When C22H24O8 (#2) is calculated with r2SCAN + SOC, the magnitude of the valence-band spin splitting is 0.00 meV, the spin-splitting parameter α of the valence band is 0.00 eV Å, the conduction-band spin splitting is 0.00 meV and the conduction-band spin-splitting constant α is 0.00 eV Å.
When Cu1 La1 Se2 (#14) is calculated with r2SCAN + SOC, the magnitude of the valence-band spin splitting is 0.00 meV, the spin-splitting parameter α of the valence band is 0.00 eV Å, the conduction-band spin splitting is 0.00 meV and the conduction-band spin-splitting constant α is 0.00 eV Å.
We ran r2SCAN + SOC on Ge2 Hg3 K2 S8 (#41) and found that its magnitude of the valence-band spin splitting is 0.00 meV, its spin-splitting parameter α of the valence band is 0.15 eV Å and its conduction-band spin splitting is 0.00 meV.
When Rb2LiScF6 (Fm-3m) is calculated with r2SCAN + SOC, the magnitude of the valence-band spin splitting is 0.00 meV, the spin-splitting parameter α of the valence band is 0.00 eV Å, the conduction-band spin-orbit splitting ΔSO is 0.024 eV, the conduction-band spin splitting is 0.00 meV and the conduction-band spin-splitting constant α is 0.00 eV Å.